V2CuTe4 (space group Pm)
functional: r²SCAN
cell volume (Z = 1): 175.4 Å³
volume per atom: 25.06 Å³

PbHfO3 (space group P4/mbm)
functional: HSE
volume of the unit cell: 139.3 Å³
number of atoms in the cell: 10